First-principles data

Calculations on Ag2ZnSnS4 [I-4] with r²SCAN yield a total spin moment of 0.00 μB/formula unit.
With GGA-PBEsol, we obtain for Sr2Mn2ZnSn3 [I4mm] (remark: another spin order may be lower) a total spin moment of 5.98 μB/formula unit.